First-principles data

- CsLaCdTe3 in Cmcm: r2SCAN+rVV10 nearest-neighbour bond length d(Cd–Te) 2.81 Å, nearest-neighbour bond length d(La–Te) 3.23 Å, nearest-neighbour bond length d(Cs–Te) 3.81 Å
- Hf2MoC2N in P63/mmc: DFT (r2SCAN) magnetic moment per atom 0.00 μB per atom
- InGaZnO4 in P2/m, Mg on Zn's site next to a vacancy of In, an ordered alloy: hybrid DFT (HSE06) (remark: Mg_Zn–v_In(-3) can rearrange into a lower defect; Mg_Zn–v_In can rearrange into a lower defect) total magnetic moment in charge state -3 0 μB
- K3Ca(PO4)2 in C2/m: r2SCAN shifted to the HSE06 gap lowest photon energy with direct absorption coefficient α_dir ≥ 10 μm⁻¹ 1.62 eV, photovoltaic efficiency limit of a 0.5 μm film from direct optical transitions 21.8 %
- YCo4Al in P-6m2: DFT (r2SCAN) spectral reflectance R(λ) at 450 nm 58 %, spectral reflectance R(λ) at 550 nm 61 %, spectral reflectance R(λ) at 633 nm 63 %, spectral reflectance R(λ) at 650 nm 64 %
- Al6P5As in No. 115: DFT (PBEsol) bulk modulus B 84 GPa
- RhSi4P4 in No. 1: DFT (r2SCAN) (remark: metallic, and in good metals electrons carry most of the heat) K/G 2.35, longitudinal elastic wave velocity (v_l) 6.81 km/s, transverse speed of sound 3.55 km/s, average acoustic velocity 3.97 km/s, Θ_D 460 K, minimum lattice thermal conductivity 1.2 W/m-K
- CuZnP4O12 in No. 15: DFT (r2SCAN) rigidity modulus 35.4 GPa, Young's modulus 90.3 GPa, negative ratio of transverse to axial strain 0.28, mass density 3.50 g/cc, bulk modulus 62.9 GPa, universal anisotropy index A^U 0.55
- ZrTi2Ni4Sb4 in No. 121: r2SCAN+SOC (remark: The undoped crystal's own electrons and holes change the coefficient by 10 μV/K or more up to 10¹⁸ per cm³ at 600 K and up to 10¹⁹ at 900 K, and the second set's often at heavier doping and lower temperature too. Those values, of which some even have their sign reversed, hang on the gap, and on giving electrons and holes the same relaxation time. HSE06 gives these bands a gap of 0.92 eV) intrinsic S at T = 600 K (DOS scattering model) -534 μV K⁻¹, intrinsic S at T = 900 K (DOS scattering model) -388 μV K⁻¹
- Sr2ZnGa7 in P-4m2: DFT (r2SCAN) cell volume per atom 20.6 Å^3/atom
- ThB4O8 in C2/c, at 300 K: DFT (r2SCAN) lattice thermal conductivity κ_L of an individual 100 nm crystallite along the a axis 5.3 W/m-K, κ_L along b in a single 100 nm grain 7.8 W/m-K, lattice thermal conductivity along the c axis within a single 100 nm grain 8.0 W/m-K
- CsCdHfF7 in No. 63: DFT (r2SCAN) effective mass of electrons 0.59 m₀
- CoNi7 in No. 225: DFT (PBEsol) ħω_p (majority spin) 5.2 eV, majority-spin density of states at the Fermi level 0.16 per eV per atom, electron-phonon coupling strength in the majority-spin channel 0.056, spin-resolved λ_tr for the majority channel 0.057, Drude plasma energy ħω_p in the minority-spin channel 3.5 eV, density of states at the Fermi energy in the minority spin channel 1.41 per eV per atom
- LaAgZn2 in Fm-3m: DFT (r2SCAN) formation energy -0.26 eV per atom
- (10-14) SrCaSeS surface in No. 160, outermost layer SrCaSeS, subsurface SrCaSeS, from the bulk band edges: r2SCAN+rVV10 surface ionisation energy 4.79 eV
- MgGeO3 in No. 11: PBEsol+D3(BJ) m_h* (harmonic average over directions) 3.402 m₀
- CaCr2O4 in Pnma: r2SCAN+U second-order elastic constant C44 127 GPa, second-order elastic constant C55 101 GPa, second-order elastic constant C66 101 GPa
- Ba2Sc2O5 in No. 46: DFT (r2SCAN) maximum Pockels coefficient r_max 2.73 pm/V, largest EO figure of merit n³r 21.6 pm/V, largest n³r divided by the dielectric constant along the field 1.05 pm/V
- BaCr2S3 in No. 63: DFT (r2SCAN) EFG tensor eigenvalue V_zz for Ba 4.15 ×10²¹ V/m², asymmetry parameter η of the Ba EFG tensor 0.57, absolute value of the nuclear quadrupole coupling constant of barium 23.7 MHz, highest NQR transition frequency for Ba 12.5 MHz, EFG tensor eigenvalue V_zz for Cr 2.47 ×10²¹ V/m², asymmetry parameter η of the Cr EFG tensor 0.47
- CaYAgSe3 in P21/m, holes: r2SCAN+SOC (remark: The undoped crystal's own electrons and holes change the coefficient by 10 μV/K or more up to 10¹⁸ per cm³ at 900 K, and the second set's often at heavier doping and lower temperature too. Those values hang on the gap, and on giving electrons and holes the same relaxation time. r2SCAN usually makes a gap too narrow. HSE06 gives these bands a gap of 1.52 eV) S at carrier concentration 1e+18 cm⁻³ and T = 300 K 532 μV K⁻¹, S at carrier concentration 1e+19 cm⁻³ and T = 300 K 336 μV K⁻¹, S at carrier concentration 1e+20 cm⁻³ and T = 300 K 154 μV K⁻¹, S at carrier concentration 1e+21 cm⁻³ and T = 300 K 18 μV K⁻¹
- Er2O2Se in No. 164: GW (G0W0 from r2SCAN) (remark: 4f levels left out) calculated VBM–CBM gap 3.78 eV
- CN in No. 58: PET-OMAD-S (machine-learned potential) cell volume per atom 6.2 Å^3/atom
- V4N in No. 152: DFT (r2SCAN) cell volume per atom 11.7 Å^3/atom
- film of F-43m CdS (100) on I4/mmm K2HgO2 (001): r2SCAN+rVV10 interface separation energy 0.451 J m⁻², shortest nearest-neighbor distance across the interface 2.11 Å, dipole potential step across the interface 1.55 eV
- PbPdSi(P2O7)2 in P21/m: DFT (r2SCAN) total (electronic + ionic) dielectric constant 9.7
- monoclinic Ba2BiTaO6, Ti_Ta defect: hybrid DFT (HSE06) (remark: The perfect crystal gains by a distortion that a defect or a carrier set off in another calculation, so it is probably unstable at 0 K, and these numbers are for the undistorted form) trap level E_t − E_v (−/2−) 2.83 eV, trap depth E_c − E_t (−/2−) 0.71 eV
- MgHg2S3 in No. 9: DD-PBE0 calculated VBM–CBM gap 1.46 eV
- (20-1) C6H8ClCuN2 surface in No. 15, outermost layer a half layer of H, subsurface NH, C, C, C, H, CuC, 2 H, HCl, CH, C, N, N, C, CH, HCl, 2 H, CuC, H, C, C, C, NH, 4 H and NH, from the bulk band edges: r2SCAN+rVV10 CBM depth below vacuum 3.62 eV
- MgBeZn2S4 in No. 156: DFT (LDA) calculated VBM–CBM gap 2.75 eV
- Fe3Co2Ir3 in P4/mmm: DFT (r2SCAN) stabilization energy of the lowest collinear or noncollinear state relative to the ferromagnet 0.0 meV per magnetic atom
- VCo2Ni in No. 166: DFT (r2SCAN) worst-axis resistivity scaling figure of merit ρ_0 × λ 19.5 ×10⁻¹⁶ Ω m², degree of transport spin polarisation -10 %
- C4HN5 in No. 14, (010)-plane biaxial strain: +2.4%: r2SCAN+rVV10 effective mass of electrons 2.84 m₀